Computed values

## NbTaP2 (Imm2, no. 44)
r²SCAN results
volume of the unit cell (8 atoms): 126.7 Å³

## rock salt InP (Fm-3m, no. 225)
PBEsol results
unit cell volume (8 atoms): 162.4 Å³

## BiIn (P-6m2, no. 187)
HSE06 results
remark: doubtful: it relaxed to a cell whose proportions differ from the given one's by over 8%
unit cell volume: 58.47 Å³
number of atoms in the cell: 2

## Sn2Li2La3 (Immm, no. 71)
r²SCAN results
cell volume V (Z = 2): 415.8 Å³

## Al3CoRu2 (P4/mmm, no. 123)
PET-OMat-S (machine-learned potential) results
cell volume: 77.86 Å³
number of atoms in the cell: 6

## SnNb3 (Pm-3m, no. 221)
r²SCAN results
unit cell volume: 74.76 Å³
number of formula units Z: 1

## GaNiPt (P-1, no. 2)
PET-OMat-S (machine-learned potential) results
unit cell volume (6 atoms): 81.80 Å³
volume per atom: 13.63 Å³

## Sn5Be4As4 (F-43m, no. 216)
r²SCAN results
unit cell volume (52 atoms): 3968 Å³

## TiRhCu2Al8 (P422)
SevenNet-0 (machine-learned potential) results
remark: doubtful: it relaxed to a cell whose proportions differ from the given one's by over 8%
volume of the conventional unit cell (Z = 1): 187.9 Å³

## BaRuIrP2 (I-4m2)
r²SCAN results
unit cell volume: 200.3 Å³
number of formula units Z: 2

## Sn3N4 (I-43d, no. 220)
r²SCAN results
cell volume: 417.5 Å³
number of formula units Z: 4

## In2SiO5 (Pnnm, no. 58)
r2SCANh results
cell volume V (32 atoms): 454.1 Å³
volume per atom: 14.19 Å³

## WLi6 (Fm-3m)
PET-OMAD-S (machine-learned potential) results
unit cell volume (28 atoms): 502.9 Å³

## NbGe (F-43m, no. 216)
PBEsol results
conventional cell volume (Z = 4): 192.7 Å³

## RhUSi (P-62m, no. 189)
r²SCAN results
unit cell volume: 160.1 Å³
number of atoms in the cell: 9

## Zr3Al (P-6m2, no. 187)
MS-PBEl results
cell volume: 88.06 Å³
number of atoms in the cell: 4

## InLa2CaH (P4/mmm, no. 123)
r²SCAN results
unit cell volume: 131.4 Å³
number of atoms in the cell: 5
volume per atom: 26.29 Å³

## Pt (P63/mmc)
r²SCAN results
volume of the conventional unit cell: 61.36 Å³
number of atoms in the cell: 4

## HgH2 (P4_2/mnm, no. 136)
PET-MAD-S 1.6 (machine-learned potential) results
volume of the unit cell: 93.65 Å³
number of formula units Z: 2
volume per atom: 15.61 Å³

## Mn6CaSiO12 (I4_1/acd, no. 142)
r2SCAN+U results
conventional cell volume: 1706 Å³
number of formula units Z: 8

## ZrHf3C2N2 (P-6m2, no. 187)
r2SCAN+rVV10 results
conventional cell volume: 96.72 Å³
number of formula units Z: 1

## RuSe2 (P4_2/mnm, no. 136)
OFR2 results
volume of the unit cell: 120.1 Å³
number of formula units Z: 2
volume per atom: 20.01 Å³

## CsGeBr3 (P4/mmm)
HSE06 results
volume of the unit cell: 172.6 Å³
number of formula units Z: 1

## VTaZn3O8 (Cmc2_1, no. 36)
r2SCAN+D3(BJ)-ATM results
conventional cell volume: 599.7 Å³
number of atoms in the cell: 52
volume per atom: 11.53 Å³

## MoTa3N2 (P3m1, no. 156)
PET-OMAD-S (machine-learned potential) results
cell volume V (Z = 1): 76.98 Å³

## α-Zr (P6_3/mmc, no. 194)
MEAM (force field) results
unit cell volume: 46.33 Å³
number of atoms in the cell: 2

## ZrFe3Sr4O12 (P4/mbm, no. 127)
r2SCAN+U results
volume of the unit cell (40 atoms): 481.2 Å³
volume per atom: 12.03 Å³

## Al2GaF9 (P-3m1, no. 164)
PBE results
volume of the unit cell: 152.3 Å³
number of atoms in the cell: 12

## Mg4SrBaN4 (P-3m1, no. 164)
r²SCAN results
unit cell volume: 150.1 Å³
number of formula units Z: 1

## ScPbSnI7 (Cm, no. 8)
PBEsol results
unit cell volume (20 atoms): 758.4 Å³

## AlPd2Y (P6_3/mmc, no. 194)
HSE06 results
unit cell volume: 150.1 Å³
number of formula units Z: 2

## NaClF (I4/mmm, no. 139)
HSE06 results
unit cell volume (Z = 4): 213.4 Å³